Calculated properties

[r2SCAN+U] RbMgTiF₆ (Imma): effective density of valence states at 300 K = 2.3e+21 per cm³, distance to the next valence band of its spin = 0.00 eV
[r²SCAN] NaAgPuS3 (P21/m): effective density of valence states at 300 K = 5.1e+19 per cm³, distance to the next valence band of its spin = 0.00 eV, distance to the valence top of the other spin = 0.28 eV
[r2SCAN+rVV10] potassium hexabromoniobate(IV) (I4/mmm): effective density of valence states at 300 K = 1.4e+20 per cm³, distance to the next valence band of its spin = 1.57 eV, distance to the valence top of the other spin = 1.67 eV
[r²SCAN] Rb₃GdSb₂O₆ (P-3m1): effective density of valence states at 300 K = 1.3e+19 per cm³, distance to the next valence band of its spin = 0.77 eV, distance to the valence top of the other spin = 0.19 eV
[r2SCAN+U+rVV10] Fe(NO₃)₃·5H₂O (P-1): effective density of valence states at 300 K = 1.1e+21 per cm³, distance to the next valence band of its spin = 0.00 eV, distance to the valence top of the other spin = 0.01 eV
[r²SCAN] GaGe₄V₂₀S₄₀ (I-4): effective density of valence states at 300 K = 5.3e+20 per cm³, distance to the next valence band of its spin = 0.00 eV, distance to the valence top of the other spin = 0.04 eV
[r²SCAN] Ba₂EuCmO₆ (Fm-3m): effective density of valence states at 300 K = 2.1e+20 per cm³, distance to the next valence band of its spin = 0.01 eV, distance to the valence top of the other spin = 1.16 eV
[r²SCAN] Na₂LiRuF₆ (P2₁/c): effective density of valence states at 300 K = 2e+21 per cm³, distance to the next valence band of its spin = 0.00 eV, distance to the valence top of the other spin = 0.37 eV
[r2SCAN+rVV10] C14H8CuN4S2 (C2/c): effective density of valence states at 300 K = 4e+20 per cm³, distance to the next valence band of its spin = 0.00 eV, distance to the valence top of the other spin = 0.20 eV
[r2SCAN+U+rVV10] Cs₂VBr₂Cl₄ (I4/mmm): effective density of valence states at 300 K = 9.5e+19 per cm³, distance to the next valence band of its spin = 0.03 eV, distance to the valence top of the other spin = 0.09 eV
[r²SCAN] Cs₂Cu₃PdF₁₂ (R-3m): effective density of valence states at 300 K = 3e+20 per cm³, distance to the next valence band of its spin = 0.01 eV, distance to the valence top of the other spin = 0.03 eV
[r2SCAN+rVV10] K₄VS₄ (P4₂/nmc): effective density of valence states at 300 K = 6.7e+20 per cm³, distance to the next valence band of its spin = 0.00 eV, distance to the valence top of the other spin = 1.54 eV
[r²SCAN] Na₂CuZnF₆ (P2₁/c): effective density of valence states at 300 K = 1.1e+20 per cm³, distance to the next valence band of its spin = 0.00 eV, distance to the valence top of the other spin = 0.67 eV
[r2SCAN+U] FeCrV₄O₁₂ (C2): effective density of valence states at 300 K = 5.3e+20 per cm³, distance to the next valence band of its spin = 0.00 eV, distance to the valence top of the other spin = 1.39 eV
[r²SCAN] AgCuHgF₆ (P4₂nm): effective density of valence states at 300 K = 1.4e+21 per cm³, distance to the next valence band of its spin = 0.00 eV, distance to the valence top of the other spin = 0.16 eV
[r²SCAN] CaAl₃AmO₇ (P2₁): effective density of valence states at 300 K = 1.4e+21 per cm³, distance to the next valence band of its spin = 0.00 eV, distance to the valence top of the other spin = 2.02 eV
[r2SCAN+U] ThV₂O₆ (C2/m): effective density of valence states at 300 K = 4.4e+19 per cm³, distance to the next valence band of its spin = 0.15 eV, distance to the valence top of the other spin = 1.68 eV
[r2SCAN+U] Rb2NaTiF6 (Immm): effective density of valence states at 300 K = 9.1e+20 per cm³
[r²SCAN] K₃GdSb₂O₆ (P-3m1): effective density of valence states at 300 K = 1.6e+19 per cm³, distance to the next valence band of its spin = 0.70 eV, distance to the valence top of the other spin = 0.19 eV
[r2SCAN+rVV10] C₈H₇CoN₃O₂S₂ (P-1): effective density of valence states at 300 K = 4.8e+20 per cm³, distance to the next valence band of its spin = 0.14 eV
[r2SCAN+U] Sr2CrSnO6 (C2/m): effective density of valence states at 300 K = 5.9e+19 per cm³, distance to the next valence band of its spin = 0.15 eV, distance to the valence top of the other spin = 0.60 eV
[r2SCAN+U] MgCoO₃ (Pnma): effective density of valence states at 300 K = 1.4e+20 per cm³, distance to the next valence band of its spin = 0.00 eV, distance to the valence top of the other spin = 0.28 eV
[r2SCAN+rVV10] Cs₂Pu₂HfSe₆ (C2/m): effective density of valence states at 300 K = 2.1e+19 per cm³, distance to the next valence band of its spin = 0.14 eV, distance to the valence top of the other spin = 1.26 eV
[r2SCAN+U] V₂OF₅ (P1): effective density of valence states at 300 K = 1.5e+21 per cm³, distance to the next valence band of its spin = 0.02 eV, distance to the valence top of the other spin = 0.01 eV